Calculated properties

ScFeGeH (P4/nmm, no. 129) by r²SCAN => site-projected magnetic moment of Sc 0.04 μ_B, site-projected magnetic moment of Fe 2.73 μ_B, site-projected magnetic moment of Ge -0.05 μ_B
NaPdTeO6 (P-31c, no. 163) by r²SCAN => site-projected magnetic moment of Pd 0.22 μ_B, site-projected magnetic moment of O 0.12 μ_B
Ti2FeAl (P4/mmm, no. 123) by r²SCAN => site-projected magnetic moment of Ti -0.54 μ_B, site-projected magnetic moment of Fe 1.92 μ_B
YbMnF6 (P-1, no. 2) by r²SCAN+U => site-projected magnetic moment of Yb -0.92 μ_B, site-projected magnetic moment of Mn 3.29 μ_B
L21 Rh2HfIn by r²SCAN => site-projected magnetic moment of Rh 0.22 μ_B
Ca6Ge2NS (P2_1/c, no. 14) by r²SCAN+rVV10 => site-projected magnetic moment of Ge 0.18 μ_B
Sc4CoNi2Rh (R-3m, no. 166) by r²SCAN => site-projected magnetic moment of Co 1.42 μ_B, site-projected magnetic moment of Ni 0.50 μ_B, site-projected magnetic moment of Rh 0.21 μ_B
Ti6ZnC (R-3, no. 148) by r²SCAN => site-projected magnetic moment of Ti 0.12 μ_B